First-principles data

Crystal & Symmetry & Method & Peak p-type ZT at 600 K with the lattice thermal conductivity scaled from 300 K \\
\hline
ZnGaAsS & R3m & derived from AMSET without the carriers' screening of phonons (r2SCAN's bands fitted to HSE06's, with spin-orbit coupling), and from the phonons' Boltzmann equation (r2SCAN+rVV10) & 0.066 \\
Cu₂HgSiTe₂S₂ & C2 & derived from AMSET without the carriers' screening of phonons (r2SCAN's bands fitted to HSE06's, with spin-orbit coupling), and from the phonons' Boltzmann equation (r2SCAN) & 0.67 \\
monoclinic GaTe & C2/m & derived from AMSET without the carriers' screening of phonons (r2SCAN's bands fitted to HSE06's, with spin-orbit coupling), and from the phonons' Boltzmann equation (r2SCAN+rVV10) & 0.25 \\